First-principles data

compound & space group & system & theory & result \\
\hline
Sc3AlN4 & Cmmm & - & PET-MAD-S 1.6+D3(BJ) (machine-learned potential) & lowest Γ-point phonon frequency excluding acoustic modes (imaginary reported as negative) 197.1 cm-1 \\
SiTi$_3$N$_2$ & #38 & - & r2SCAN & lowest Γ-point phonon frequency excluding acoustic modes (imaginary reported as negative) 121.5 cm-1 \\
MgInAlO4 & R3m & - & PET-OMat-S (machine-learned potential) & lowest Γ-point phonon frequency excluding acoustic modes (imaginary reported as negative) 117.7 cm-1; lattice thermal conductivity (κ$_{xx}$ + κ$_{yy}$ + κ$_{zz}$)/3 at room temperature 17.93 W/m·K; basal-plane (⊥ c) lattice thermal conductivity at room temperature 21.58 W/m·K; κ$_L$ along the c axis at room temperature 10.65 W/m·K; average lattice thermal conductivity of the isotopically pure crystal at room temperature 18.05 W/m·K \\
A15 Mo$_3$Si & #223 & - & PBEsol & lowest Γ-point phonon frequency excluding acoustic modes (imaginary reported as negative) 146.3 cm-1; EPC constant λ 0.408; electron MFP at room temperature 7.636 nm \\
rutile-type VF$_2$ & - & -1% biaxial strain in the (001) plane & MACE-MPA-0 (machine-learned potential) & lowest Γ-point phonon frequency excluding acoustic modes (imaginary reported as negative) 54.90 cm-1 \\
IrCuAl & F-43m & - & LDA & lowest Γ-point phonon frequency excluding acoustic modes (imaginary reported as negative) 187.6 cm-1 \\
MoW$_2$ & #139 & - & PET-OMAD-S (machine-learned potential) & lowest Γ-point phonon frequency excluding acoustic modes (imaginary reported as negative) 143.8 cm-1 \\
BeZnS$_2$ & #115 & -2.4% uniaxial strain along [100] & PBEsol & lowest Γ-point phonon frequency excluding acoustic modes (imaginary reported as negative) 139.7 cm-1; lattice thermal conductivity (κ$_{xx}$ + κ$_{yy}$ + κ$_{zz}$)/3 at room temperature 31.21 W/m·K; basal-plane (⊥ c) lattice thermal conductivity at room temperature 34.50 W/m·K; κ$_L$ along the c axis at room temperature 24.62 W/m·K; average lattice thermal conductivity of the isotopically pure crystal at room temperature 34.82 W/m·K \\